compound & space group & functional & result \\
\hline
YCd2PO6 & R-3 & HSE06 & conventional cell volume (hexagonal axes) 334.1 Å³; number of atoms in the cell 30 \\
Ta2VCu & P42/mmc & r2SCAN+D3(BJ) & unit cell volume 122.3 Å³; number of formula units Z 2 \\